HSE06 with spin-orbit coupling run on Ba1 I6 K1 Mg1 Na1 (Cc) finished: spin splitting at the conduction edge in HSE06 = 0.000 meV, linear coefficient of the conduction edge's spin splitting in HSE06 = 0.02 eV Å, share of Rashba's pattern in the conduction edge's spins in HSE06 = 0.00 %, valley splitting of the valence edge in HSE06 = 0.000 meV, excess of the least direct gap over the band gap with spin-orbit coupling in HSE06 = 0.03 eV
GGA-PBEsol run on Ba2 Pd3 (Immm) finished: lowest optical phonon at the zone centre (negative if imaginary) = 63.13 cm⁻¹
r2SCAN with HSE06 band edges run on RbSmMo2O8 (Pbcn), Nb on Mo's site (remark: further charges may be stable) finished: emission width at 300 K (electron capture at charge 0) = 0.70 eV
r2SCAN+rVV10 with HSE06 band edges run on ordered Hg₀.₅Cd₀.₅Te (P4̄m2), antisite Te on the Hg sublattice (remark: further charges may be stable) finished: transition level above valence band (+2/+1) = 0.10 eV, transition level below conduction band (+2/+1) = 0.62 eV, transition level above valence band (+1/0) = 0.29 eV, transition level below conduction band (+1/0) = 0.42 eV